{"formula": "CuAt", "sg": "F-43m", "xc": "HSEsol", "volume of the conventional unit cell (8 atoms) [Å³]": 235.3}
{"formula": "CrReO6", "sg": "P4/mmm", "xc": "LAK", "unit-cell volume [Å³]": 102.0, "number of formula units Z": 1}
{"formula": "In2CO", "sg": "P-6m2", "xc": "GGA-PBEsol", "unit cell volume (4 atoms) [Å³]": 61.36}
{"formula": "Pb3ZnS2Te2", "sg": "R3m", "xc": "r²SCAN", "unit-cell volume (hexagonal axes) [Å³]": 856.5, "number of formula units Z": 3, "volume per atom [Å³]": 35.69}
{"formula": "dinickel silicide", "sg": "I4/mmm", "xc": "r²SCAN", "cell volume V [Å³]": 63.60, "number of formula units Z": 2, "volume per atom [Å³]": 10.60}
{"formula": "stumpflite (PtSb)", "xc": "MACE-MPA-0 (machine-learned potential)", "conventional cell volume [Å³]": 85.88, "number of formula units Z": 2}
{"formula": "sodium scandium tetrafluoride", "sg": "R-3m", "xc": "GGA-PBE", "unit cell volume (hexagonal axes) [Å³]": 228.0, "number of formula units Z": 3}
{"formula": "MgInAsSe", "sg": "P3m1", "xc": "HSE", "cell volume V [Å³]": 110.8, "number of atoms in the cell": 4}
{"formula": "Rb6O2ClI", "sg": "P4/mmm", "xc": "MACE-MPA-0 (machine-learned potential)", "unit cell volume (10 atoms) [Å³]": 343.9, "volume per atom [Å³]": 34.39}
{"formula": "Hf2RePt", "sg": "Cmmm", "xc": "GGA-PBEsol", "unit cell volume [Å³]": 138.9, "number of formula units Z": 2, "volume per atom [Å³]": 17.36}
{"formula": "Ge2Si", "sg": "Fm-3m", "xc": "r²SCAN", "volume of the unit cell [Å³]": 231.3, "number of atoms in the cell": 12}
{"formula": "indium oxyiodide", "sg": "Pmmn", "xc": "r²SCAN+rVV10", "unit cell volume (6 atoms) [Å³]": 144.8, "volume per atom [Å³]": 24.13}
{"formula": "InGaScAlO6", "sg": "R3", "xc": "WC", "cell volume (hexagonal axes) [Å³]": 321.1, "number of atoms in the cell": 30}
{"formula": "CeAgGe", "sg": "P63mc", "xc": "MACE-MPA-0 (machine-learned potential)", "unit cell volume [Å³]": 137.0, "number of atoms in the cell": 6, "volume per atom [Å³]": 22.83}
{"formula": "TaNbN2", "sg": "P-6m2", "xc": "GGA-PBEsol", "volume of the unit cell [Å³]": 85.15, "number of atoms in the cell": 8, "volume per atom [Å³]": 10.64}
{"formula": "CaSn(BO3)2", "sg": "R-3", "xc": "r²SCAN", "volume of the unit cell (hexagonal axes) [Å³]": 330.3, "number of formula units Z": 3, "volume per atom [Å³]": 11.01}
{"formula": "AgBi2", "sg": "Cmcm", "xc": "GGA-PBEsol", "volume of the unit cell (Z = 4) [Å³]": 332.8}
{"formula": "B5As2Sb3", "sg": "Imm2", "xc": "DFT-LDA", "volume of the unit cell [Å³]": 314.2, "number of formula units Z": 2}
{"formula": "copper cadmium germanium selenide", "sg": "I-42m", "xc": "DFT-LDA", "unit cell volume (16 atoms) [Å³]": 361.4, "volume per atom [Å³]": 22.59}
{"formula": "Y2Co", "sg": "Pnma", "xc": "r²SCAN", "unit cell volume [Å³]": 280.8, "number of formula units Z": 4}
{"formula": "Sn2TaSe4Te2", "sg": "P3m1", "xc": "HSE06+D3(BJ)", "unit cell volume (Z = 1) [Å³]": 222.4}
{"formula": "Rb2Hg2Te2Se", "sg": "C2/m", "xc": "r²SCAN+rVV10", "unit cell volume [Å³]": 506.1, "number of formula units Z": 2}
{"formula": "Sc2InS4", "sg": "Fd-3m", "xc": "r²SCAN", "unit cell volume (56 atoms) [Å³]": 1266, "volume per atom [Å³]": 22.60}
{"formula": "MnPd7As2", "sg": "I4/mmm", "xc": "r²SCAN", "unit cell volume [Å³]": 319.6, "number of atoms in the cell": 20}